ZnNi$_2$GeO$_5$ (No. 12); r2SCAN+U; unit cell volume 1439 Å³; number of atoms in the cell 144; volume per atom 9.990 Å³
Li$_2$Ga$_2$S$_3$Se (No. 5); DFT (r2SCAN); unit cell volume 332.3 Å³; number of atoms in the cell 16
CdHfF$_6$ (No. 148); PET-MAD-S 1.6 (machine-learned potential) (remark: doubtful: it relaxed to a cell whose proportions differ from the given one's by over 8%); unit cell volume (hexagonal axes) 384.9 Å³; number of atoms in the cell 24
CaNi2Cu3 (P6/mmm); DFT (r2SCAN); unit cell volume 84.18 Å³; number of formula units Z 1
Ag2Ga2SeTe3 (C2); MS0; unit cell volume 459.8 Å³; number of atoms in the cell 16
SrYPd4C4 (F222); DFT (PBEsol); unit cell volume (Z = 4) 573.5 Å³
TaPd (P4/nmm); PET-OMat-S (machine-learned potential); unit cell volume (4 atoms) 66.69 Å³; volume per atom 16.67 Å³
stannite-type Cu$_2$ZnGeSe$_4$; SCAN; unit cell volume (Z = 2) 345.9 Å³; volume per atom 21.62 Å³
Al$_5$P$_3$Bi$_2$ (No. 160); BEEF-vdW; unit cell volume (hexagonal axes, Z = 3) 761.1 Å³
ZrSn(BO3)2 (R-3); DFT (r2SCAN); unit cell volume (hexagonal axes, 30 atoms) 364.5 Å³; volume per atom 12.15 Å³
Ni$_4$CoFeS$_8$ (No. 216); DFT (r2SCAN); unit cell volume 876.4 Å³; number of formula units Z 4
CoNiAl$_6$ (No. 160); DFT (r2SCAN); unit cell volume (hexagonal axes, 24 atoms) 344.5 Å³; volume per atom 14.36 Å³
TiWCoCu (No. 47); DFT (r2SCAN); unit cell volume (4 atoms) 52.63 Å³
B$_6$N$_5$P (No. 38); PBE+D3(BJ); unit cell volume (Z = 2) 240.5 Å³
Li$_2$AgAsI$_6$ (No. 148); DFT (PBEsol); unit cell volume (hexagonal axes, 30 atoms) 907.6 Å³
CaTe (Pm-3m); MS2; unit cell volume 59.79 Å³; number of formula units Z 1
La$_3$Zn (No. 221); optB88-vdW; unit cell volume 126.5 Å³; number of formula units Z 1
In2PAs (P-4m2); DFT (PBE); unit cell volume 112.1 Å³; number of atoms in the cell 4
ideal beta-cristobalite GeO$_2$; rigid-ion Morse (force field); unit cell volume (Z = 8) 499.2 Å³
Ca3TiN3 (Cmcm); DFT (r2SCAN); unit cell volume (Z = 4) 461.4 Å³
CaSc$_2$O$_4$ (No. 227); r2SCAN+D3(BJ); unit cell volume 738.4 Å³; number of atoms in the cell 56
Cu2NbAs2 (P-3m1); r2SCAN+D3(BJ)+SOC; unit cell volume (5 atoms) 79.71 Å³
Y$_2$IrSi$_2$ (No. 127); AM05; unit cell volume 183.8 Å³; number of formula units Z 2
Ti$_2$CN (No. 166); DFT (PBEsol); unit cell volume (hexagonal axes, 12 atoms) 115.2 Å³; volume per atom 9.599 Å³